First-principles data

rhombohedral LaAlO3, diffusion of interstitial Mo, charge state +2, unpaired electrons: 4 / HSE06 (remark: If the spin changes on the way, to 2 unpaired electrons, the barrier in r2SCAN could be as low as 0.89 eV; If the spin changes on the way, to 2 unpaired electrons, the barrier in HSE06 could be as low as 0.89 eV; If the spin changes on the way, to 0 unpaired electrons, the barrier in r2SCAN in the smaller cell could be as low as 1.03 eV; In r2SCAN, in the smaller cell, this record's own spin lies at only 1.24 eV at the highest saddle of the path with 0 unpaired electrons) / barrier to long-range migration in three dimensions: 2.15 eV
anatase TiO2, diffusion of interstitial Ge, charge state +4 / r2SCAN / barrier to long-range migration in three dimensions: 1.33 eV
zinc-blende BN, diffusion of interstitial Ag, charge state 0, unpaired electrons: 1 / r2SCAN / barrier to long-range migration in three dimensions: 2.86 eV
LaY3O6 (space group Ia-3), diffusion of interstitial La, ion charge: 3, path: the easiest / HSE06 on a learned potential's paths / migration barrier E_m: 0.98 eV
Cu2InGaTe4 (space group I-42m), Cu migration by the interstitial mechanism, charge: 1, path: the easiest / r²SCAN+rVV10 on a learned potential's paths / migration barrier E_m: 0.18 eV
polar orthorhombic HfO2, diffusion of interstitial Ca, charge state +2 / HSE06 (remark: r2SCAN's barrier changed by +0.47 eV from the smaller supercell to the larger, so it may not be converged in the cell's size) / migration energy along [0 0 1]: 2.17 eV
diamond-cubic C, diffusion of interstitial Sb, charge state 0, unpaired electrons: 1 / RPA+ on r²SCAN's orbitals (remark: The program warned of lost_moment) / E_mig for diffusion in three dimensions: 5.83 eV
fluorite-type NiSi2, diffusion of interstitial O / r2SCAN / barrier to long-range migration in three dimensions: 0.96 eV